Computed values

The 99Ru Mössbauer spectrum of Ru4H3BC12O12 (Cm) was studied in r2SCAN+rVV10, where its average isomer shift relative to Ru metal equals -0.06 mm/s.
Recoil-free γ-ray resonance absorption by ruthenium-99 in MoRu3 (Imm2) was studied in r2SCAN meta-GGA, where its average isomer shift relative to Ru metal equals 0.05 mm/s.
Within r2SCAN meta-GGA, recoil-free γ-ray resonance absorption by ruthenium-99 in ordered Mg0.5Zn0.5Ru (P4mm) is found to have an average isomer shift relative to Ru metal of -0.17 mm/s.
Within r2SCAN meta-GGA, recoil-free γ-ray resonance absorption by ruthenium-99 in Y3Mn2Ru4 (P-1) is found to have an average isomer shift relative to Ru metal of 0.10 mm/s.
The 99Ru Mössbauer spectrum of WRu5 (Amm2) was studied in r2SCAN meta-GGA, where its average isomer shift relative to Ru metal equals 0.03 mm/s.
The 99Ru Mössbauer spectrum of Sc3TiRu4 (R-3m) was studied in r2SCAN meta-GGA, where its average isomer shift relative to Ru metal equals -0.08 mm/s.
Within r2SCAN meta-GGA, the 99Ru Mössbauer spectrum of La4Ru2Ag (Cc) is found to have an average isomer shift relative to Ru metal of 0.09 mm/s.